DFT results

When Zr2N2ClI (space group Pmm2) is calculated with HSE06+D3, the unit cell volume is 134.5 Å³ and the number of formula units Z is 1.
When half-Heusler NbRuSb is calculated with r2SCAN, the cell volume V (12 atoms) is 233.9 Å³.
When tetragonal TaMo₈ (space group I4/mmm) is calculated with PBEsol, the conventional cell volume (18 atoms) is 279.3 Å³.
When cubic CaF₂ (space group Fm3̄m) is calculated with PET-OMat-S+D3(BJ) (machine-learned potential), the cell volume (Z = 4) is 164.2 Å³ and the volume per atom is 13.69 Å³.
We ran PBEsol on Nb and found that its cell volume (2 atoms) is 34.84 Å³.
We ran r²SCAN+D4 on Au4Zn (space group R-3m) and found that its cell volume V (hexagonal axes) is 250.6 Å³, its number of atoms in the cell is 15 and its volume per atom is 16.71 Å³.
We ran r2SCAN on hexagonal YAuSi (space group P6₃/mmc) and found that its unit cell volume (Z = 2) is 124.1 Å³.
When rhombohedral Ta₃W₃Mo (space group R3m) is calculated with PBEsol, the unit cell volume (hexagonal axes) is 342.5 Å³ and the number of atoms in the cell is 21.
When hexagonal Nb₆As₅P (space group P6̄2m) is calculated with PBEsol, the unit cell volume is 202.5 Å³ and the number of formula units Z is 1.
When fluorite-type HgF₂ is calculated with PBEsol+D3(BJ), the unit-cell volume is 162.3 Å³ and the number of atoms in the cell is 12.
We ran PBEsol+D3(BJ) on monoclinic NaLiZnPbSe₄ (space group Pc) and found that its volume of the unit cell (16 atoms) is 420.6 Å³.
When CoPd (space group R-3m) is calculated with MEAM (force field), the unit cell volume (hexagonal axes) is 78.96 Å³ and the number of atoms in the cell is 6.